Simulation summary

[r2SCAN+rVV10] Bi2SbTe (space group R-3m): imaginary part of the dielectric constant due to interband transitions at 0.5 eV = 107, imaginary part of the dielectric constant due to interband transitions at 0.75 eV = 19, imaginary part of the dielectric constant due to interband transitions at 1 eV = 43, imaginary part of the dielectric constant due to interband transitions at 1.25 eV = 49, imaginary part of the dielectric constant due to interband transitions at 1.5 eV = 33, imaginary part of the dielectric constant due to interband transitions at 2 eV = 13
[r²SCAN] SnInSc (space group P21/c): imaginary part of the dielectric constant due to interband transitions at 3 eV = 16, imaginary part of the dielectric constant due to interband transitions at 5 eV = 7.6
[r²SCAN] Ga3PtScY2Ge2 (space group Amm2): imaginary part of the dielectric constant due to interband transitions at 0.5 eV = 39, imaginary part of the dielectric constant due to interband transitions at 0.75 eV = 21, imaginary part of the dielectric constant due to interband transitions at 1 eV = 15, imaginary part of the dielectric constant due to interband transitions at 1.25 eV = 24, imaginary part of the dielectric constant due to interband transitions at 1.5 eV = 25, imaginary part of the dielectric constant due to interband transitions at 2 eV = 21
[r²SCAN] ZrPd5Al4 (space group P4/mmm): imaginary part of the dielectric constant due to interband transitions at 3 eV = 6.3, imaginary part of the dielectric constant due to interband transitions at 5 eV = 7.4
[r²SCAN] AuCuPdLa (space group R3m): imaginary part of the dielectric constant due to interband transitions at 3 eV = 10, imaginary part of the dielectric constant due to interband transitions at 5 eV = 5.6
[r²SCAN] Ga4AuPd3La2 (space group P-4m2): imaginary part of the dielectric constant due to interband transitions at 3 eV = 5.8, imaginary part of the dielectric constant due to interband transitions at 5 eV = 6.4
[r²SCAN] In3IrY3Ge2 (space group P-62m): imaginary part of the dielectric constant due to interband transitions at 0.5 eV = 14, imaginary part of the dielectric constant due to interband transitions at 0.75 eV = 4.4, imaginary part of the dielectric constant due to interband transitions at 1 eV = 6.2, imaginary part of the dielectric constant due to interband transitions at 1.25 eV = 13, imaginary part of the dielectric constant due to interband transitions at 1.5 eV = 19, imaginary part of the dielectric constant due to interband transitions at 2 eV = 22
[r²SCAN] Cu2Ca2Sr (space group P4/mbm): imaginary part of the dielectric constant due to interband transitions at 3 eV = 4.7, imaginary part of the dielectric constant due to interband transitions at 5 eV = 2.7
[r²SCAN] Pd5Mg (space group C2/m): imaginary part of the dielectric constant due to interband transitions at 0.5 eV = 83, imaginary part of the dielectric constant due to interband transitions at 0.75 eV = 51, imaginary part of the dielectric constant due to interband transitions at 1 eV = 38, imaginary part of the dielectric constant due to interband transitions at 1.25 eV = 29, imaginary part of the dielectric constant due to interband transitions at 1.5 eV = 24, imaginary part of the dielectric constant due to interband transitions at 2 eV = 17
[r2SCAN+rVV10] Y5CTe4 (space group I4): imaginary part of the dielectric constant due to interband transitions at 3 eV = 5.9, imaginary part of the dielectric constant due to interband transitions at 5 eV = 10
[r²SCAN] ZnScY (space group I4mm): imaginary part of the dielectric constant due to interband transitions at 3 eV = 10, imaginary part of the dielectric constant due to interband transitions at 5 eV = 5.1
[r²SCAN] PtErSi (space group Pnma): imaginary part of the dielectric constant due to interband transitions at 0.5 eV = 36, imaginary part of the dielectric constant due to interband transitions at 0.75 eV = 24, imaginary part of the dielectric constant due to interband transitions at 1 eV = 18, imaginary part of the dielectric constant due to interband transitions at 1.25 eV = 16, imaginary part of the dielectric constant due to interband transitions at 1.5 eV = 20, imaginary part of the dielectric constant due to interband transitions at 2 eV = 14
[r²SCAN] skutterudite Os4LaSb12: imaginary part of the dielectric constant due to interband transitions at 3 eV = 23, imaginary part of the dielectric constant due to interband transitions at 5 eV = 13
[r²SCAN] Ba2MgAu (space group P4/mmm): imaginary part of the dielectric constant due to interband transitions at 3 eV = 4.7, imaginary part of the dielectric constant due to interband transitions at 5 eV = 2.9
[r2SCAN+rVV10] Al3Te4 (space group R-3m): imaginary part of the dielectric constant due to interband transitions at 3 eV = 16, imaginary part of the dielectric constant due to interband transitions at 5 eV = 14
[r²SCAN] Bi3LaBa4O12 (space group Im-3m): imaginary part of the dielectric constant due to interband transitions at 0.5 eV = 7.0, imaginary part of the dielectric constant due to interband transitions at 0.75 eV = 1.8, imaginary part of the dielectric constant due to interband transitions at 1 eV = 0.61, imaginary part of the dielectric constant due to interband transitions at 1.25 eV = 0.32, imaginary part of the dielectric constant due to interband transitions at 1.5 eV = 0.77, imaginary part of the dielectric constant due to interband transitions at 2 eV = 2.1
[r²SCAN] GaIrFeNb (space group F-43m): imaginary part of the dielectric constant due to interband transitions at 3 eV = 25, imaginary part of the dielectric constant due to interband transitions at 5 eV = 14
[r²SCAN] WTiSi (space group Pnma): imaginary part of the dielectric constant due to interband transitions at 3 eV = 15, imaginary part of the dielectric constant due to interband transitions at 5 eV = 8.6
[r²SCAN] Ga8Zn2Pt (space group C2/m): imaginary part of the dielectric constant due to interband transitions at 3 eV = 17, imaginary part of the dielectric constant due to interband transitions at 5 eV = 4.8
[r²SCAN] ZnCoGe (space group P42/mmc): imaginary part of the dielectric constant due to interband transitions at 0.5 eV = 21, imaginary part of the dielectric constant due to interband transitions at 0.75 eV = 14, imaginary part of the dielectric constant due to interband transitions at 1 eV = 9.4, imaginary part of the dielectric constant due to interband transitions at 1.25 eV = 7.8, imaginary part of the dielectric constant due to interband transitions at 1.5 eV = 6.8, imaginary part of the dielectric constant due to interband transitions at 2 eV = 6.2
[r²SCAN] Ba2Ca6Ir (space group Fm-3m): imaginary part of the dielectric constant due to interband transitions at 0.5 eV = 62, imaginary part of the dielectric constant due to interband transitions at 0.75 eV = 32, imaginary part of the dielectric constant due to interband transitions at 1 eV = 18, imaginary part of the dielectric constant due to interband transitions at 1.25 eV = 15, imaginary part of the dielectric constant due to interband transitions at 1.5 eV = 11, imaginary part of the dielectric constant due to interband transitions at 2 eV = 8.4
[r²SCAN] Zr4N3 (space group I4/mmm): imaginary part of the dielectric constant due to interband transitions at 3 eV = 8.7, imaginary part of the dielectric constant due to interband transitions at 5 eV = 6.4
[r²SCAN] Nb3B2S (space group P63/mmc): imaginary part of the dielectric constant due to interband transitions at 0.5 eV = 68, imaginary part of the dielectric constant due to interband transitions at 0.75 eV = 44, imaginary part of the dielectric constant due to interband transitions at 1 eV = 28, imaginary part of the dielectric constant due to interband transitions at 1.25 eV = 21, imaginary part of the dielectric constant due to interband transitions at 1.5 eV = 20, imaginary part of the dielectric constant due to interband transitions at 2 eV = 20
[r²SCAN] AlCu6Ca12 (space group Im-3): imaginary part of the dielectric constant due to interband transitions at 3 eV = 5.0, imaginary part of the dielectric constant due to interband transitions at 5 eV = 2.7